Simulation summary

At the HSE level, Au vacancy in Y3Au3Bi4 (I-43d) shows a (0/1-) level relative to the valence band maximum of 0.00 eV and a (0/1-) level's depth below the conduction band minimum of 0.74 eV.
At the HSE06 with spin–orbit coupling level, holes in K2CuP (Cmcm, no. 63) shows a peak relaxation-time-normalized power factor at 300 K of 8.6 ×10¹⁰ W/(m K² s), a peak relaxation-time-normalized power factor at 600 K of 18 ×10¹⁰ W/(m K² s) and a peak relaxation-time-normalized power factor at 900 K of 25 ×10¹⁰ W/(m K² s).
At the r²SCAN level, Ba2LaTaO6 (C2/m, no. 12) (ε_[100] = +0.5%, uniaxial) (remark: doubtful) shows a directional harmonic mean hole mass ⟨1/mh*⟩⁻¹ of 1.706 m_0.
At the r²SCAN level, Ti5B2As (I4/mcm) shows a site-resolved magnetic moment (B) of -0.04 Bohr magnetons.
According to HSE06 with spin–orbit coupling, electrons in K2Sn2O3 (I213) has a thermoelectric power (TEP) at 900 K with doping of 1e+18 per cubic centimetre of -694 μV K⁻¹, a thermoelectric power (TEP) at 900 K with doping of 1e+19 per cubic centimetre of -497 μV K⁻¹, a thermoelectric power (TEP) at 900 K with doping of 1e+20 per cubic centimetre of -306 μV K⁻¹ and a thermoelectric power (TEP) at 900 K with doping of 1e+21 per cubic centimetre of -148 μV K⁻¹.
At the r2SCAN shifted to the HSE06 gap level, YCu2ScO2Se2 (P4mm, no. 99) shows a long-wavelength refractive index of 2.71, an optical permittivity ε_opt of 7.34, a 589 nm refractive index of 2.99, a long-wavelength birefringence of 0.070, a 589 nm birefringence of 0.161 and a direct optical absorption onset E_onset at 1 μm⁻¹ of 2.34 eV.
According to r2SCAN+rVV10 shifted to the HSE06 gap, K3Pm2SmTe6 (C2/m, no. 12) has a refractive index along c* at a wavelength of 589 nm of 2.61, an index of refraction along b at a wavelength of 589 nm of 2.96 and a refractive index at 589 nm for light polarized along a of 2.96.
According to r2SCAN+U, Ba3MgMo2O9 (C2, no. 5) has a B/G of 1.66, a longitudinal speed of sound of 6.15 km s⁻¹, a S-wave velocity VS of 3.56 km s⁻¹, an average sound velocity of 3.95 km s⁻¹, a TD of 494 K and a κ_min of 1.3 W m⁻¹ K⁻¹.
At the r²SCAN level, HfO2 (hafnium(IV) oxide) (P21212, no. 18) shows a mean atoms-in-molecules (AIM) charge on Hf of 2.73 e and a mean atoms-in-molecules (AIM) charge on O of -1.36 e.
According to r2SCAN+rVV10 with HSE06 band edges, a GaAs(100)/CaCN2(01-12) heterostructure has an Ev(GaAs) - Ev(CaCN2) of 2.20 eV and an Ec(GaAs) - Ec(CaCN2) of -1.35 eV.
According to B1WC, C10H14FeN4O12 (P-1) (at 2 GPa) has a calculated band gap of 1.64 eV.
According to r²SCAN, langasite-type La3Ga5ZrO14 has an elastic modulus c11 of 183 GPa, an elastic modulus c12 of 101 GPa, an elastic modulus c13 of 100 GPa, an elastic modulus c33 of 254 GPa, an elastic modulus c44 of 49.2 GPa and an elastic modulus c14 of -7.0 GPa.
According to LDA, In5AlP4As2 (P3m1, no. 156) (+2% (11-20) biaxial strain) has a calculated band gap of 0.00 eV.
According to r²SCAN, RhNb4S8 (P63/mmc, no. 194) has an imaginary part of the interband dielectric function at 0.5 eV of 27, an imaginary part of the interband dielectric function at 0.75 eV of 22, an imaginary part of the interband dielectric function at 1 eV of 13, an imaginary part of the interband dielectric function at 1.25 eV of 12, an imaginary part of the interband dielectric function at 1.5 eV of 5.9 and an imaginary part of the interband dielectric function at 2 eV of 9.5.
According to r2SCAN+rVV10 with HSE06 band edges, an AlP(110)/Si3Ge(112) [diamond structure (110)] heterostructure, lattice match 2 (remark: this method missed its lab check) has an Ev(AlP) - Ev(Si3Ge) of -1.34 eV and an Ec(AlP) - Ec(Si3Ge) of 0.10 eV.
At the r2SCAN shifted to the HSE06 gap level, PrNpO4 (R-3m) (remark: 4f levels left out) shows a calculated onset energy in excess of the band gap Eg of 0.28 eV, a direct optical absorption onset E_onset at 10 μm⁻¹ of 2.91 eV, a direct absorption coefficient at 589 nm of 0.00 per μm and a limiting efficiency of a 0.5-micrometre-thick solar cell based on the direct absorption spectrum of 9.5 %.
At the r2SCANh level, Na2IrN (Cmcm) shows a formation energy of -0.15 eV atom⁻¹.
According to r2SCAN with spin–orbit coupling, Na2ZnSi2O6 (C2/c, no. 15) has a SOC-induced valence-band spin splitting of 0.00 meV, a spin-splitting coefficient αVB of 0.00 eV Å, a spin-orbit-induced spin splitting in the conduction band of 0.00 meV and a spin-splitting parameter α of the conduction band of 0.00 eV Å.
At the GGA-PBEsol level, LaBi2O4Cl (P4/mmm, no. 123) shows a V/N of 17.4 Å³/atom.
According to r2SCAN+rVV10, Sr2InGeTe5 (Cmc21, no. 36) has a number of electrons in occupied 5s states per Te atom of 1.8, a normalized first moment of the occupied Te 5s projected density of states about EF of -10.70 eV, a number of electrons in occupied 5p states per Te atom of 4.7 and a normalized first moment of the occupied Te 5p projected density of states about EF of -2.07 eV.
At the r2SCAN+U level, SrEuAsBr (R3m, no. 160) shows a mean combined spin moment of each Eu atom and the polarization it induces of 6.98 Bohr magnetons.
At the r²SCAN level, Sc2HfZrAs4 (P2/m) shows a volume-normalized absorption cross section of a small nanosphere in water (400–700 nm) of 13 μm²/μm³ and a volume-normalized absorption cross section of a small nanosphere in water (700–1350 nm) of 12 μm²/μm³.
At the r²SCAN level, CeFeRhSi2 (I-4m2, no. 119) shows a formation energy of -0.80 eV atom⁻¹.
At the r²SCAN level, Hf4ZrGa (C2/m) shows a spectral width of the indefinite-permittivity range of 0.00 eV and an avg. Im ε_inter for λ from 800 to 2500 nm of 50.
According to TPSS, Pd4Mg3Al (Im-3m, no. 229) has a V/N of 15.4 Å³/atom.
According to r²SCAN, Ta4Nb5 (I4/mmm, no. 139) has a density of states at the Fermi energy including spin-orbit interaction of 1.30 per eV per atom and a cohesive energy Ec including the spin-orbit interaction of 6.87 eV atom⁻¹.
At the r2SCAN+D3(BJ) level, HfZrTaSe6 (P3m1, no. 156) (+0.5% (0001) biaxial strain) shows a V/N of 24.3 Å³/atom.
At the r2SCAN+rVV10 level, Ag3HgCl6 (P21/c, no. 14) shows a formation energy of -0.68 eV atom⁻¹.
At the r²SCAN level, La3ScP5 (P63/mcm, no. 193) shows a ħω_p (intraband, unscreened) of 3.96 eV, a lowest of the three principal unscreened plasma energies of 2.47 eV, a lowest plasmon energy of 15.01 eV, a total solar absorptance of an opaque surface of 56 %, a fraction of daylight transmitted by a 10-nm-thick film of 34 % and a spectral width of the indefinite-permittivity range of 0.30 eV.
According to r²SCAN, TiNi6Cu (P4/mmm, no. 123) has a site-resolved magnetic moment (Ti) of -0.18 Bohr magnetons and a site-resolved magnetic moment (Cu) of 0.04 Bohr magnetons.
According to r2SCAN with HSE06 band edges, interstitial In in chalcopyrite copper indium selenide (I-42d, no. 122) (remark: further charges may be stable) has a (1+/0) level relative to the valence band maximum of 0.75 eV and a (1+/0) level's depth below the conduction band minimum of 0.01 eV.
According to r²SCAN, LaAgCdF6 (P42nm) has an energy offset between the first and second valence bands of 0.00 eV.